formula	symmetry	theory	cell volume (10 atoms) [Å³]
KNi2GeP	P21/m, monoclinic	r2SCAN	200.5